First-principles data

Li₂CoGe₃ in P6₃/mmc by DFT-r2SCAN -> cell volume 180.1 Å³, number of formula units Z 2
CsRbAgSb in Ama2 by DFT-HSE06 -> unit cell volume 658.1 Å³, number of formula units Z 4
SnS in Cmc2₁ by rev-vdW-DF2 -> unit cell volume (Z = 4) 196.1 Å³
Hf₂TiSnTe₅S₃ in Pm by r²SCAN+D3(BJ) -> volume of the conventional unit cell (12 atoms) 331.5 Å³
In₂GaAlSb₄ in P4̄m2 by DFT-PBEsol -> cell volume V (8 atoms) 253.4 Å³, volume per atom 31.67 Å³
In₂Al₃Ga₃P₆Sb₂ in Cm by PET-OMAD-S (machine-learned potential) -> volume of the conventional unit cell 752.2 Å³, number of atoms in the cell 32
Pt₇RhO₁₅F in R3 by B3LYP -> unit cell volume (hexagonal axes) 733.7 Å³, number of atoms in the cell 72
Be₃Zn₃SiGe₅As₁₂ in C2 by DFT-PBEsol -> unit cell volume (Z = 2) 1002 Å³
Ti₂Al in P6₃/mmc by DFT-PBEsol -> unit cell volume 96.56 Å³, number of formula units Z 2
PtRuSbTe₃ in P2₁ by r²SCAN+rVV10 -> unit cell volume 273.4 Å³, number of formula units Z 2, volume per atom 22.78 Å³
AcIBrF in R3m by r²SCAN+rVV10 -> unit cell volume (hexagonal axes, 12 atoms) 374.0 Å³, volume per atom 31.17 Å³
TlCuO2 in P63/mmc by DFT-PBEsol -> cell volume V (Z = 2) 121.9 Å³
HgPbSe₂ in P4/mmm by vdW-DF2 -> unit cell volume 122.8 Å³, number of atoms in the cell 4, volume per atom 30.70 Å³
La2Ag2O2TeS in P4mm by DFT-r2SCAN -> unit cell volume 164.7 Å³, number of formula units Z 1, volume per atom 20.59 Å³
SrCo₄RhP₂ in Immm by DFT-r2SCAN -> volume of the conventional unit cell (Z = 2) 220.2 Å³, volume per atom 13.76 Å³
Ta₂Nb₃O₁₂ in Pbcn by DFT-r2SCAN -> unit-cell volume 1239 Å³, number of formula units Z 4